DFT results

With r2SCAN, we obtain for Cu2MgSiTeSe3 (Cm) (at T = 300 K) an a-axis κ_ph within one 100 nm crystallite of 2.0 W/mK, an intragranular κ_lat along the b axis (grain size 100 nm) of 2.4 W/mK and a single-grain lattice thermal conductivity κ_l (c axis, 100 nm grain) of 1.8 W/mK.